Compound	Space group	System	Method	Remark	Highest optical phonon frequency at Γ [cm^-1]
InSrN	No. 129	-	DFT-PBEsol	without LO-TO splitting	601
Ba7BiB6O18	No. 148	-	DFT (r2SCAN)	without LO-TO splitting	1314
ZrLa4	No. 166	P = 2 GPa	DFT (r2SCAN)	without LO-TO splitting	124
In2Hf2N	No. 166	P = 4 GPa	PET-OMAD-S (machine-learned potential)	without LO-TO splitting	532
alluaudite-type NaMn3H2P3O12	-	-	r2SCAN+U	without LO-TO splitting	2409
Sn5S2Se3	No. 166	-	PET-OMAD-S (machine-learned potential)	without LO-TO splitting	209
AlLaSb2S6	No. 160	-	rVV10	without LO-TO splitting	320
NbTlNa2O4	No. 121	-	AM05	without LO-TO splitting	791
Zn3Mg2O5	No. 8	-	DFT-PBEsol	without LO-TO splitting	575
Nb2Ir2InSb	I-42d	-	DFT (r2SCAN)	without LO-TO splitting	244
Au2La3	No. 127	-	PET-OMAD-S (machine-learned potential)	without LO-TO splitting	104
YCsS2	No. 166	-	DFT (r2SCAN)	without LO-TO splitting	273
Ti3Pd4Sb4	I-42m	-	DFT (r2SCAN)	without LO-TO splitting	249
Al4AuMg	No. 12	-	DFT (r2SCAN)	without LO-TO splitting	336
SrCd2F6	P-31m	-	PET-MAD-S 1.6+D3(BJ) (machine-learned potential)	without LO-TO splitting	418
VO	No. 59	-	DFT (r2SCAN)	without LO-TO splitting	479